Calculated properties

PBE0 run on monoclinic HfO2 in P2_1/c, monoclinic, pair made of a Lu-for-Hf substitution and a N-for-O substitution (remark: the host may rearrange around Lu_Hf–N_O(+4); the host may rearrange around Lu_Hf–N_O(+3)) finished: (4+/3+) transition level above the valence band = 1.07 eV
r²SCAN with HSE06 band edges run on β-Si3N4 in P6_3/m, hexagonal, vacancy on the N sublattice, crystallographic site 2c: x/a = 1/3, y/b = 2/3, z/c = 0.25 (remark: further charges may be stable) finished: (+/0) donor level above the valence band = 2.87 eV, (+/0) donor level below the conduction band = 2.90 eV, (0/−) acceptor level above the valence band = 3.34 eV, (0/−) acceptor level below the conduction band = 2.43 eV, (−/2−) double acceptor level above the valence band = 5.32 eV, (−/2−) double acceptor level below the conduction band = 0.45 eV
r²SCAN with HSE06 band edges run on CeSiO4 in I4_1/amd, tetragonal, Y-for-Ce substitution (remark: further charges may be stable) finished: (0/−) acceptor level above the valence band = 0.50 eV, (0/−) acceptor level below the conduction band = 2.68 eV
r²SCAN run on α-SnO in P4/nmm, tetragonal, pair made of a Ga-for-Sn substitution and a N-for-O substitution finished: (0/2−) transition level above the valence band = 0.39 eV